First-principles data

| Formula | Space group | experiment | Functional | Result |
|---|---|---|---|---|
| Ta2Si | I4/mcm, no. 140 | density = 13.56 g/cm³ (Al2Cu type) | r²SCAN | density 13.49 g/cm³; energy above competing phases -4 meV/atom; cohesive energy 7.47 eV/atom; states at Fermi level 0.47 per eV per atom |
| La2MgCo6 | I41/amd, no. 141 | - | GGA-PBE | density 7.76 g/cm³; energy above competing phases 47 meV/atom; cohesive energy 4.48 eV/atom; states at Fermi level 1.07 per eV per atom |
| Cs3LaI4Br2 | P-4, no. 81 | - | r²SCAN+rVV10 | density 4.42 g/cm³; cohesive energy 3.44 eV/atom |
| NbOBr3 | P-421m, no. 113 | - | r²SCAN+rVV10 | density 4.45 g/cm³; energy above competing phases -14 meV/atom; cohesive energy 4.38 eV/atom |